Simulation summary

| formula | space group | functional | result |
|---|---|---|---|
| ScF3 | P6/mmm | GW (G₀W₀@r2SCAN) | calculated E_g (direct) 12.07 eV; quasiparticle weight at the valence band maximum 0.79; renormalisation factor Z at the conduction-band minimum 0.82 |
| Na2Sr3NpS6 | C2/m | HSE06 | calculated E_g (direct) 2.91 eV |
| Rb4PdP2S8 | P-1 | HSE06 | calculated E_g (direct) 2.96 eV; calculated band gap in the presence of spin-orbit coupling 2.85 eV |
| BaSeF | C2/m | HSE06 | calculated E_g (direct) 2.98 eV; calculated band gap in the presence of spin-orbit coupling 2.92 eV |
| Cs2Mg2Po3 | C2/m | HSE06 | calculated E_g (direct) 1.65 eV; calculated band gap in the presence of spin-orbit coupling 1.16 eV; calculated smallest direct gap including spin–orbit coupling (SOC) 1.18 eV |
| LiBrF4 | C2/c | HSE06 | calculated E_g (direct) 4.89 eV; calculated band gap in the presence of spin-orbit coupling 4.87 eV |
| Sr3Po2Br2 | R-3m | HSE06 | calculated E_g (direct) 2.92 eV |
| Ba3Cu26O16 | R32 | r2SCAN+U | calculated E_g (direct) 1.31 eV; calculated band gap in the presence of spin-orbit coupling 1.26 eV |
| Cs2Ge2Se5 | C2/c | HSE06 | calculated E_g (direct) 2.71 eV; calculated band gap in the presence of spin-orbit coupling 2.68 eV |
| LaY2GaO6 | Cmc2_1 | r²SCAN | calculated E_g (direct) 4.65 eV |
| Cu2HgSiTe3Se | Cm | HSE06 | calculated E_g (direct) 0.82 eV |
| NaCa4B3N6 | Im-3m | HSE06 | calculated E_g (direct) 3.93 eV |